DFT results

CaHAsO₄·H₂O (Pbcn, no. 60), Si replacing As (Si_As), under the most favorable growth conditions for the defect
functional: r2SCAN+rVV10 with HSE06 band edges
remark: further charges may be stable
formation energy in the 0 charge state with the Fermi level at the valence band maximum: 2.32 eV
formation energy in the -1 charge state with the Fermi level at the valence band maximum: 3.87 eV

SrMgAl₂Ge₂ (P3̄m1, no. 164)
functional: PBEsol
min. optical phonon freq. at Γ (imag. as negative): 108.5 cm⁻¹
phonon-limited basal-plane resistivity at 300 K: 10.77 μΩ-cm
c-axis electron-phonon resistivity at 300 K: 54.67 μΩ-cm
electron-phonon coupling parameter: 0.429
electron mean free path λ (300 K): 10.76 nm

Ca₂HgAs₂ (Cmc2₁, no. 36)
functional: HSE06
computed energy gap: 0.93 eV

NiCr₃(PO₄)₄ (Pm, no. 6)
functional: r2SCAN+U and HSE06
static dielectric constant: 8.0